DFT results

ZnNiF₅ (space group P2₁/c)
functional: PBE+U
volume of the conventional unit cell: 342.4 Å³
number of atoms in the cell: 28